First-principles data

At the r2SCAN+rVV10 with HSE06 band edges level, Mg on Li's site in Cs2LiScCl6 in R-3m (remark: further charges may be stable) shows a zero-phonon energy for hole capture at a centre of charge 0 of 4.17 eV, a lattice reorganization energy λ (h⁺ capture, initial q = 0) of 0.82 eV, a mean phonon energy of the q → q + 1 hole-capture transition with q = 0 of 34 meV, a lower bound on the HR factor for hole capture at charge 0 of 24.6, a classical barrier height Eb for nonradiative h⁺ capture at q = 0 of 3.40 eV and a free-to-bound emission peak (radiative hole capture, initial q = 0) of 3.35 eV.
At the r2SCAN with HSE06 band edges level, a vacant oxygen site in benitoite-type BaSi4O9 (12l site at (0.11, 0.44, 0.11)) (remark: further charges may be stable) shows a zero-phonon line for electron capture in charge state +1 of 3.19 eV, a relaxation energy for electron capture in charge state +1 of 1.78 eV, an average phonon energy for electron capture in charge state +1 of 72 meV, a lower limit of the Huang-Rhys parameter for electron capture at q = +1 of 24.9, a classical energy barrier to non-radiative electron capture by the defect in charge state +1 of 0.28 eV and an emission peak energy for radiative electron capture in charge state +1 of 1.41 eV.
At the r2SCAN with HSE06 band edges level, a nickel substitutional on zinc in ordered Hg0.5Zn0.5S in No. 115 (remark: further charges may be stable) shows a zero-phonon line for electron capture in charge state +1 of 1.21 eV, a relaxation energy for electron capture in charge state +1 of 0.55 eV, an average phonon energy for electron capture in charge state +1 of 14 meV, a lower limit of the Huang-Rhys parameter for electron capture at q = +1 of 38.2, a classical energy barrier to non-radiative electron capture by the defect in charge state +1 of 0.20 eV and an emission peak energy for radiative electron capture in charge state +1 of 0.66 eV.
At the r2SCAN with HSE06 band edges level, Ho on Ca's site in Sr5CaAl2O8F2 in Fmm2 (remark: further charges may be stable) shows a zero-phonon energy for hole capture at a centre of charge 0 of 5.04 eV, a lattice reorganization energy λ (h⁺ capture, initial q = 0) of 1.07 eV, a mean phonon energy of the q → q + 1 hole-capture transition with q = 0 of 57 meV, a lower bound on the HR factor for hole capture at charge 0 of 18.8, a classical barrier height Eb for nonradiative h⁺ capture at q = 0 of 3.68 eV and a free-to-bound emission peak (radiative hole capture, initial q = 0) of 3.97 eV.
According to HSE06, As on Se's site in cristobalite-like GeSe2 in I-42d has a zero-phonon energy for hole capture at a centre of charge -1 of 1.38 eV, a lattice reorganization energy λ (h⁺ capture, initial q = -1) of 0.26 eV, a mean phonon energy of the q → q + 1 hole-capture transition with q = -1 of 31 meV, a lower bound on the HR factor for hole capture at charge -1 of 8.3, a classical barrier height Eb for nonradiative h⁺ capture at q = -1 of 1.24 eV and a free-to-bound emission peak (radiative hole capture, initial q = -1) of 1.13 eV.
At the r2SCAN with HSE06 band edges level, interstitial carbon in Al5C3N in No. 194 shows a zero-phonon line for electron capture in charge state +1 of 1.24 eV, a relaxation energy for electron capture in charge state +1 of 0.52 eV, an average phonon energy for electron capture in charge state +1 of 103 meV, a lower limit of the Huang-Rhys parameter for electron capture at q = +1 of 5.1, a classical energy barrier to non-radiative electron capture by the defect in charge state +1 of 0.25 eV and an emission peak energy for radiative electron capture in charge state +1 of 0.72 eV.
At the r2SCAN with HSE06 band edges level, a titanium substitutional on magnesium in magnesia (MgO) in No. 225 shows a zero-phonon energy for hole capture at a centre of charge +1 of 3.40 eV, a lattice reorganization energy λ (h⁺ capture, initial q = +1) of 1.22 eV, a mean phonon energy of the q → q + 1 hole-capture transition with q = +1 of 75 meV, a lower bound on the HR factor for hole capture at charge +1 of 16.2 and a free-to-bound emission peak (radiative hole capture, initial q = +1) of 2.18 eV.
At the r2SCAN with HSE06 band edges level, an aluminum substitutional on silicon in α-trisilicon tetranitride (6c (0.09, 0.83, 0.29)) (remark: further charges may be stable) shows a zero-phonon line for electron capture in charge state 0 of 5.02 eV, a relaxation energy for electron capture in charge state 0 of 0.76 eV, an average phonon energy for electron capture in charge state 0 of 91 meV, a lower limit of the Huang-Rhys parameter for electron capture at q = 0 of 8.3, a classical energy barrier to non-radiative electron capture by the defect in charge state 0 of 5.99 eV and an emission peak energy for radiative electron capture in charge state 0 of 4.26 eV.
At the r2SCAN with HSE06 band edges level, Mg on Bi's site in epsilon-Bi2O3 in Pccn shows a zero-phonon line for electron capture in charge state 0 of 2.55 eV, a relaxation energy for electron capture in charge state 0 of 1.24 eV, an average phonon energy for electron capture in charge state 0 of 42 meV, a lower limit of the Huang-Rhys parameter for electron capture at q = 0 of 29.8, a classical energy barrier to non-radiative electron capture by the defect in charge state 0 of 0.34 eV and an emission peak energy for radiative electron capture in charge state 0 of 1.31 eV.
According to r2SCAN+rVV10 with HSE06 band edges, In vacancy in InAlTe3 in Cc has a zero-phonon energy for hole capture at a centre of charge -2 of 1.00 eV, a lattice reorganization energy λ (h⁺ capture, initial q = -2) of 0.45 eV, a mean phonon energy of the q → q + 1 hole-capture transition with q = -2 of 9 meV, a lower bound on the HR factor for hole capture at charge -2 of 49.8, a classical barrier height Eb for nonradiative h⁺ capture at q = -2 of 0.17 eV and a free-to-bound emission peak (radiative hole capture, initial q = -2) of 0.55 eV.
At the r2SCAN+rVV10 with HSE06 band edges level, a sulfur-on-germanium antisite defect in delta-germanium(IV) sulfide shows a zero-phonon energy for hole capture at a centre of charge -1 of 1.93 eV, a lattice reorganization energy λ (h⁺ capture, initial q = -1) of 0.72 eV, a mean phonon energy of the q → q + 1 hole-capture transition with q = -1 of 13 meV, a lower bound on the HR factor for hole capture at charge -1 of 54.4, a classical barrier height Eb for nonradiative h⁺ capture at q = -1 of 0.50 eV and a free-to-bound emission peak (radiative hole capture, initial q = -1) of 1.20 eV.
At the HSE06 level, a phosphorus-on-aluminum antisite defect in ordered In0.5Al0.5P in No. 115 shows a zero-phonon line for electron capture in charge state +2 of 1.17 eV, a relaxation energy for electron capture in charge state +2 of 0.33 eV, an average phonon energy for electron capture in charge state +2 of 34 meV, a lower limit of the Huang-Rhys parameter for electron capture at q = +2 of 9.6, a classical energy barrier to non-radiative electron capture by the defect in charge state +2 of 0.55 eV and an emission peak energy for radiative electron capture in charge state +2 of 0.85 eV.
According to r2SCAN with HSE06 band edges, Ga vacancy in Sc3Ga5O12 in Ia-3d (site 24d at 0.38 0 0.25) has a zero-phonon line for electron capture in charge state +1 of 3.08 eV and a classical energy barrier to non-radiative electron capture by the defect in charge state +1 of 0.00 eV.
At the r2SCAN with HSE06 band edges level, Zr on Tm's site in TmAgSe2 in P212121 shows a zero-phonon energy for hole capture at a centre of charge 0 of 1.29 eV, a lattice reorganization energy λ (h⁺ capture, initial q = 0) of 0.24 eV, a mean phonon energy of the q → q + 1 hole-capture transition with q = 0 of 21 meV, a lower bound on the HR factor for hole capture at charge 0 of 11.5, a classical barrier height Eb for nonradiative h⁺ capture at q = 0 of 1.15 eV and a free-to-bound emission peak (radiative hole capture, initial q = 0) of 1.05 eV.
At the r2SCAN with HSE06 band edges level, Ce on Ca's site in SrCa3Hf4O12 in Pm (site 1b at 0.98 0.5 0.91) shows a zero-phonon line for electron capture in charge state +2 of 3.33 eV, a relaxation energy for electron capture in charge state +2 of 0.96 eV, an average phonon energy for electron capture in charge state +2 of 63 meV, a lower limit of the Huang-Rhys parameter for electron capture at q = +2 of 15.2, a classical energy barrier to non-radiative electron capture by the defect in charge state +2 of 1.45 eV and an emission peak energy for radiative electron capture in charge state +2 of 2.37 eV.
According to r2SCAN with HSE06 band edges, a holmium substitutional on bismuth in BiMg2O2(PO4) in No. 62 has a zero-phonon line for electron capture in charge state +1 of 4.06 eV, a relaxation energy for electron capture in charge state +1 of 1.06 eV, an average phonon energy for electron capture in charge state +1 of 55 meV, a lower limit of the Huang-Rhys parameter for electron capture at q = +1 of 19.5, a classical energy barrier to non-radiative electron capture by the defect in charge state +1 of 2.11 eV and an emission peak energy for radiative electron capture in charge state +1 of 3.00 eV.
According to r2SCAN with HSE06 band edges, a nitrogen substitutional on oxygen in ordered Mg0.5Hg0.5O in No. 166 has a zero-phonon energy for hole capture at a centre of charge -1 of 2.40 eV, a lattice reorganization energy λ (h⁺ capture, initial q = -1) of 0.52 eV, a mean phonon energy of the q → q + 1 hole-capture transition with q = -1 of 52 meV, a lower bound on the HR factor for hole capture at charge -1 of 10.0, a classical barrier height Eb for nonradiative h⁺ capture at q = -1 of 1.72 eV and a free-to-bound emission peak (radiative hole capture, initial q = -1) of 1.88 eV.
At the r2SCAN with HSE06 band edges level, Cl vacancy in RbZn2(BO3)Cl2 in R32 shows a zero-phonon energy for hole capture at a centre of charge 0 of 3.99 eV, a lattice reorganization energy λ (h⁺ capture, initial q = 0) of 2.07 eV, a mean phonon energy of the q → q + 1 hole-capture transition with q = 0 of 43 meV, a classical barrier height Eb for nonradiative h⁺ capture at q = 0 of 0.45 eV, a free-to-bound emission peak (radiative hole capture, initial q = 0) of 1.93 eV and an emission linewidth at 300 K for hole capture by the 0 charge state of 0.85 eV.
According to r2SCAN with HSE06 band edges, Pr on Ba's site in BaGeSi3O9 in P-6c2 has a zero-phonon energy for hole capture at a centre of charge 0 of 4.75 eV, a lattice reorganization energy λ (h⁺ capture, initial q = 0) of 0.71 eV, a mean phonon energy of the q → q + 1 hole-capture transition with q = 0 of 84 meV, a lower bound on the HR factor for hole capture at charge 0 of 8.4, a classical barrier height Eb for nonradiative h⁺ capture at q = 0 of 5.79 eV and a free-to-bound emission peak (radiative hole capture, initial q = 0) of 4.05 eV.
At the HSE06 level, an interstitial copper atom in c-boron nitride shows a zero-phonon energy for hole capture at a centre of charge 0 of 4.50 eV, a lattice reorganization energy λ (h⁺ capture, initial q = 0) of 1.18 eV, a mean phonon energy of the q → q + 1 hole-capture transition with q = 0 of 99 meV, a classical barrier height Eb for nonradiative h⁺ capture at q = 0 of 2.32 eV, a free-to-bound emission peak (radiative hole capture, initial q = 0) of 3.32 eV and an emission linewidth at 300 K for hole capture by the 0 charge state of 0.82 eV.
At the r2SCAN+rVV10 with HSE06 band edges level, an oxygen substitutional on iodine in rubidium triiodide (RbI3) in No. 62 (4c (0.34, 0.25, 0.35)) shows a zero-phonon line for electron capture in charge state 0 of 1.48 eV, a relaxation energy for electron capture in charge state 0 of 0.39 eV, an average phonon energy for electron capture in charge state 0 of 11 meV, a lower limit of the Huang-Rhys parameter for electron capture at q = 0 of 36.4, a classical energy barrier to non-radiative electron capture by the defect in charge state 0 of 0.76 eV and an emission peak energy for radiative electron capture in charge state 0 of 1.09 eV.
According to r2SCAN with HSE06 band edges, a rubidium-on-lanthanum antisite defect in rubidium lanthanum tungstate (RbLaW2O8) in No. 12 (remark: further charges may be stable) has a zero-phonon line for electron capture in charge state -1 of 4.06 eV, a relaxation energy for electron capture in charge state -1 of 1.41 eV, an average phonon energy for electron capture in charge state -1 of 52 meV, a lower limit of the Huang-Rhys parameter for electron capture at q = -1 of 27.0, a classical energy barrier to non-radiative electron capture by the defect in charge state -1 of 1.25 eV and an emission peak energy for radiative electron capture in charge state -1 of 2.65 eV.
At the r2SCAN with HSE06 band edges level, a lithium substitutional on calcium in Ca6GaN5 in No. 193 shows a zero-phonon line for electron capture in charge state 0 of 0.93 eV, a relaxation energy for electron capture in charge state 0 of 0.40 eV, an average phonon energy for electron capture in charge state 0 of 50 meV, a lower limit of the Huang-Rhys parameter for electron capture at q = 0 of 8.0, a classical energy barrier to non-radiative electron capture by the defect in charge state 0 of 0.17 eV and an emission peak energy for radiative electron capture in charge state 0 of 0.53 eV.
According to r2SCAN with HSE06 band edges, Sn on Bi's site in CaBi6V4O20 in P-1 (site 2i at 0.2 0.71 0.67) has a zero-phonon energy for hole capture at a centre of charge -1 of 2.02 eV, a lattice reorganization energy λ (h⁺ capture, initial q = -1) of 0.99 eV, a mean phonon energy of the q → q + 1 hole-capture transition with q = -1 of 48 meV, a lower bound on the HR factor for hole capture at charge -1 of 20.6, a classical barrier height Eb for nonradiative h⁺ capture at q = -1 of 0.27 eV and a free-to-bound emission peak (radiative hole capture, initial q = -1) of 1.04 eV.
According to r2SCAN with HSE06 band edges, Cu on Mg's site in Sr2MgH6 in P-3m1 (remark: further charges may be stable) has a zero-phonon energy for hole capture at a centre of charge -1 of 1.94 eV, a lattice reorganization energy λ (h⁺ capture, initial q = -1) of 0.81 eV, a mean phonon energy of the q → q + 1 hole-capture transition with q = -1 of 100 meV, a lower bound on the HR factor for hole capture at charge -1 of 8.1, a classical barrier height Eb for nonradiative h⁺ capture at q = -1 of 0.39 eV and a free-to-bound emission peak (radiative hole capture, initial q = -1) of 1.13 eV.
At the r2SCAN+rVV10 with HSE06 band edges level, a thallium-on-bismuth antisite defect in thallium bismuth disulfide (TlBiS2) in No. 166 (remark: further charges may be stable) shows a zero-phonon energy for hole capture at a centre of charge -1 of 0.49 eV, a lattice reorganization energy λ (h⁺ capture, initial q = -1) of 0.43 eV, a mean phonon energy of the q → q + 1 hole-capture transition with q = -1 of 18 meV, a lower bound on the HR factor for hole capture at charge -1 of 24.3 and a classical barrier height Eb for nonradiative h⁺ capture at q = -1 of 0.00 eV.
At the r2SCAN+rVV10 with HSE06 band edges level, interstitial Te in CuAlTe2 in I-42d shows a zero-phonon energy for hole capture at a centre of charge -1 of 1.49 eV, a lattice reorganization energy λ (h⁺ capture, initial q = -1) of 0.54 eV, a mean phonon energy of the q → q + 1 hole-capture transition with q = -1 of 11 meV, a lower bound on the HR factor for hole capture at charge -1 of 50.4, a classical barrier height Eb for nonradiative h⁺ capture at q = -1 of 0.42 eV and a free-to-bound emission peak (radiative hole capture, initial q = -1) of 0.95 eV.
According to r2SCAN+rVV10 with HSE06 band edges, a nitrogen substitutional on selenium in SrIn2Se4 in No. 70 (Wyckoff position 32h (0.01, 0.0, 0.16)) has a zero-phonon line for electron capture in charge state 0 of 1.68 eV, a relaxation energy for electron capture in charge state 0 of 0.70 eV, an average phonon energy for electron capture in charge state 0 of 16 meV, a lower limit of the Huang-Rhys parameter for electron capture at q = 0 of 44.6, a classical energy barrier to non-radiative electron capture by the defect in charge state 0 of 0.34 eV and an emission peak energy for radiative electron capture in charge state 0 of 0.98 eV.
According to r2SCAN with HSE06 band edges, interstitial O in thortveitite-type Sc2Ge2O7 in C2/m (remark: The perfect crystal gains by a distortion that a defect or a carrier set off in another calculation, so it is probably unstable at 0 K, and these numbers are for the undistorted form) has a zero-phonon line for electron capture in charge state 0 of 3.66 eV and a classical energy barrier to non-radiative electron capture by the defect in charge state 0 of 0.00 eV.
According to r2SCAN with HSE06 band edges, a tin-on-strontium antisite defect in perovskite strontium tin oxide in No. 62 (remark: further charges may be stable) has a zero-phonon energy for hole capture at a centre of charge 0 of 2.15 eV, a lattice reorganization energy λ (h⁺ capture, initial q = 0) of 1.05 eV, a mean phonon energy of the q → q + 1 hole-capture transition with q = 0 of 41 meV, a lower bound on the HR factor for hole capture at charge 0 of 25.6, a classical barrier height Eb for nonradiative h⁺ capture at q = 0 of 0.29 eV and a free-to-bound emission peak (radiative hole capture, initial q = 0) of 1.10 eV.
At the r2SCAN with HSE06 band edges level, interstitial oxygen in BaAlNbO5 in No. 15 (remark: further charges may be stable) shows a zero-phonon energy for hole capture at a centre of charge -2 of 2.66 eV, a lattice reorganization energy λ (h⁺ capture, initial q = -2) of 1.82 eV, a free-to-bound emission peak (radiative hole capture, initial q = -2) of 0.84 eV and an emission linewidth at 300 K for hole capture by the -2 charge state of 0.77 eV.
At the r2SCAN with HSE06 band edges level, Sb vacancy in IrSbP in P21/c shows a zero-phonon energy for hole capture at a centre of charge -1 of 0.76 eV, a lattice reorganization energy λ (h⁺ capture, initial q = -1) of 0.14 eV, a mean phonon energy of the q → q + 1 hole-capture transition with q = -1 of 15 meV, a lower bound on the HR factor for hole capture at charge -1 of 8.9, a classical barrier height Eb for nonradiative h⁺ capture at q = -1 of 0.71 eV and a free-to-bound emission peak (radiative hole capture, initial q = -1) of 0.62 eV.